Computed values

| Crystal | Symmetry | Functional | Elastic stiffness constant C11 [GPa] | Elastic stiffness constant C12 [GPa] | Elastic stiffness constant C13 [GPa] | Elastic stiffness constant C33 [GPa] | Elastic stiffness constant C44 [GPa] | Elastic stiffness constant C14 [GPa] |
|---|---|---|---|---|---|---|---|---|
| NiCr3(SO4)6 | R3 | r2SCAN+U | 110 | 21.2 | 46.1 | 107 | 48.5 | -7.5 |